Simulation summary

## orthorhombic Al2ZrO5 (#63), +1% biaxial strain in the (001) plane
HSE06 results
calculated electronic band gap: 6.43 eV

## monoclinic CdGa2Se2S2 (#5)
HSE06 results
calculated minimum direct band gap: 2.79 eV
calculated Eg^SOC: 2.73 eV
experiment: CdGa2Se2S2 (phase not stated): band gap 2.67 eV (300 K, direct, absorption)

## trigonal CsNaNpF6 (#163)
r²SCAN shifted to the HSE06 gap results
E_onset (direct absorption, α = 1/μm): 7.81 eV
calculated optical absorption onset relative to Eg: 3.58 eV
E_onset (direct absorption, α = 10/μm): 8.04 eV
direct absorption coefficient at 589 nm: 0.00 per μm
ideal PCE at 0.5 μm absorber thickness (direct transitions only): 0.0 %

## monoclinic Ag5TeS6 (#12)
r²SCAN results
unscreened plasma frequency: 3.19 eV
RMS Fermi velocity: 3.58 ×10⁵ m/s
ρ0 × λ: 18.4 ×10⁻¹⁶ Ω m²
lowest Drude plasma frequency: 2.72 eV
maximum Drude plasma frequency: 3.47 eV
product of resistivity and electron mean free path along the most favourable axis: 15.8 ×10⁻¹⁶ Ω m²

## tetragonal Zr2MnAg (#123)
r²SCAN results
EFG Vzz (Zr): -1.15 ×10²¹ V/m²
asymmetry parameter of the electric field gradient at Zr: 0.00
Zr quadrupolar coupling magnitude: 4.90 MHz
highest ν_NQR(Zr): 1.47 MHz
EFG Vzz (Mn): -1.82 ×10²¹ V/m²
asymmetry parameter of the electric field gradient at Mn: 0.00

## Zr4AuC3 (P63/mmc)
r²SCAN results
net spin magnetisation including spin-orbit coupling: 0.00 μB per formula unit

## CrTi2ZrN4 (R3m)
GGA-PBEsol results
lattice parameter a: 3.044 Å
cell length c: 28.94 Å

## orthorhombic CaPdZn2 (#62)
r²SCAN results
occupation n_4d per Pd atom: 9.6
barycentre of the filled part of the Pd 4d band referenced to the Fermi energy: -3.39 eV
occupation n_3d per Zn atom: 10
barycentre of the filled part of the Zn 3d band referenced to the Fermi energy: -7.37 eV